First-principles data

Compound & Space group & Case & Method & Remark & Result \\
\hline
V$_{8}$Cr & I4/mmm & - & r2SCAN & - & net magnetic moment μ 0.00 Bohr magnetons per atom \\
NiRh$_{3}$Cd$_{2}$ & R$\bar{3}$m & (21$\bar{3}$1) face, spin-unpolarized & r2SCAN & - & specific surface energy 1.67 J/m² \\
SrS(100) grown on BaSnO$_{3}$(100), coincidence cell 2 & - & - & r2SCAN+rVV10 & - & separation work 0.762 J/m²; closest atomic contact across the interface 2.56 Å; interface dipole -0.290 eV \\
Ga$_{2}$CS & I$\bar{4}$2d & temperature: 300 & Boltzmann equation in PET-MAD, on a structure that the potential relaxed and DFT didn't & - & fractional contribution of the wave-like channel to κ$_{ph}$ at T = 300 K from the BTE using a machine-learning potential (MLP) 0.79 %; MLIP-BTE ratio of four-phonon to total scattering for heat-conducting modes at T = 300 K 4.7 %; Λ$_{50}$ at 300 K (phonon BTE, MLIP) 180.8 nm; κ$_{L}$ along a at 300 K (MLIP, BTE) 19.70 W/mK; MLIP-based phonon thermal conductivity in the b direction at 300 K from Boltzmann transport theory 19.70 W/mK; lattice thermal conductivity along [001] at 300 K obtained by solving the BTE with MLIP force constants 25.85 W/mK \\
full-Heusler MnRh$_{2}$Si & - & - & PBEsol & without LO-TO splitting & ω$_{max}$(Γ) 269 cm^-1 \\
Mo$_{2}$CrFe$_{3}$ & R$\bar{3}$m & - & r2SCAN & - & elastic stiffness C11 324 GPa; elastic stiffness C12 132 GPa; elastic stiffness C13 90.3 GPa; elastic stiffness C33 272 GPa; elastic stiffness C44 82.2 GPa; elastic stiffness C14 26.4 GPa \\
BiSm$_2$HO & #119 & - & r2SCAN & - & volume per atom 19.7 Å^3/atom \\
Ba$_{2}$Mg$_{3}$Ag$_{2}$ & C2/m & - & r2SCAN & - & ε″ (interband, 3 eV) 4.2; ε″ (interband, 5 eV) 2.4 \\
Cu$_{7}$Al & Fm$\bar{3}$m & - & r2SCAN & - & elastic shear modulus 56 GPa; Young modulus 150 GPa \\
Al4NP2As & Pmm2 & - & GFN1-xTB (tight binding) & - & modulus of rigidity (Hill average) 32.68 GPa; Hill-averaged Young's modulus 85.32 GPa; VRH Poisson's ratio 0.306; Vickers hardness (empirical model) 4.934 GPa; aggregate compressional wave velocity V$_{P}$ 6.406 km/s; transverse elastic wave velocity in the polycrystal 3.390 km/s \\
GaCr$_{5}$Se$_{8}$ & F$\bar{4}$3m & - & r2SCAN & - & net magnetic moment μ 1.21 Bohr magnetons per atom \\
MnCoAl$_{5}$ & P4/mmm & - & r2SCAN & - & optical absorption per unit volume of a small spherical particle in water between 400 and 700 nm 14 μm²/μm³; optical absorption per unit volume of a small spherical particle in water between 700 and 1350 nm 5.5 μm²/μm³ \\